With r²SCAN+rVV10, we obtain for monoclinic Mg(ClO4)2·2H2O [C2/m] a net magnetic moment of 0.00 μB per formula unit. With GGA-PBEsol, we obtain for tetragonal MnFe3In4 [P4/mmm] (remark: another spin order may be lower) a net magnetic moment of 9.38 μB per formula unit. With r²SCAN+rVV10, we obtain for Cs2ZnSiS4 [Imm2] a net magnetic moment of 0.00 μB per formula unit. Calculations on tetragonal V2WO6 [P4_2/mnm] with r²SCAN+U yield a net magnetic moment of 0.00 μB per formula unit. With PBE+U, we obtain for orthorhombic Cr2SiO5 [Cmc2_1] (remark: another spin order may be lower) a net magnetic moment of 6.0 μB per formula unit. With r²SCANh, we obtain for orthorhombic Sc2Hf3Co3Cu2Sn2Sb3 [Imm2] a net magnetic moment of 0.00 μB per formula unit. With r²SCAN+rVV10, we obtain for orthorhombic Ti3AuSb5 [Pmmn] (remark: the magnetic order is undecided) a net magnetic moment of 0.62 μB per formula unit. With SCAN, we obtain for orthorhombic HfVO4 [Pmn2_1] (remark: another spin order may be lower) a net magnetic moment of 1.00 μB per formula unit. Calculations on rhombohedral SrTaN2 [R-3m] with GGA-PBEsol yield a net magnetic moment of 0.00 μB per formula unit. Calculations on hexagonal La5Pb3 [P6_3/mcm] with r²SCAN yield a net magnetic moment of 2.94 μB per formula unit. Calculations on CoPtNi3 [R3m] with MVS (remark: another spin order may be lower) yield a net magnetic moment of 4.44 μB per formula unit. With r²SCAN+rVV10, we obtain for elpasolite Cs2NaLaCl6 [Fm-3m] a net magnetic moment of 0.00 μB per formula unit.